According to DFT (r2SCAN), CaBeF4 in I41/amd has an average electron effective mass of 0.61 m_e.

At the DFT (r2SCAN) level, In3GaTeSeS2 in Pm (1:1 superlattice) shows an average electron effective mass of 0.36 m_e.

At the HLE17 level, CaAl2P2 in R-3m shows an average electron effective mass of 0.46 m_e.

According to DFT (r2SCAN), Cs2RhU3O12 in R-3m has an average electron effective mass of 16.00 m_e.

At the r2SCAN+rVV10 level, LaAuS2 in Pnnm shows an average electron effective mass of 0.42 m_e.

According to DFT-PBEsol, Ba4As2ClBr in P2/m (remark: doubtful) has an average electron effective mass of 0.43 m_e.

At the r2SCAN+rVV10 level, ZnSnSbAs in Cc shows an average electron effective mass of 0.03 m_e.

According to DFT-PBEsol, CsTlTeSe4 in Cm has an average electron effective mass of 0.26 m_e.